{"formula": "Cs3CuHg2F9", "sg": "C2/m", "xc": "HSE06", "size of the largest magnetic moment inside any copper atomic sphere [Bohr magnetons]": 0.82}
{"formula": "Li8PbO6", "sg": "R-3", "case": "evaluated at temperature T = 300 K", "xc": "r²SCAN", "median phonon mean free path for heat conduction [nm]": 37, "median v_g of heat-carrying phonons [km s⁻¹]": 3.6, "median lifetime of heat-carrying phonons [ps]": 7.9}
{"formula": "CaMn2SnO6", "sg": "R3", "xc": "r2SCAN+U", "elastic shear modulus [GPa]": 67, "Young's modulus [GPa]": 175}
{"formula": "ordered Rb1.5K0.5AuAs", "sg": "Pm", "xc": "r2SCAN+rVV10", "bulk modulus divided by modulus of rigidity": 2.33, "longitudinal wave speed c_L [km s⁻¹]": 2.55, "transverse elastic wave velocity v_t [km s⁻¹]": 1.33, "average elastic wave velocity v_m [km s⁻¹]": 1.49, "Debye temperature [K]": 141, "minimum lattice thermal conductivity [W m-1 K-1]": 0.29}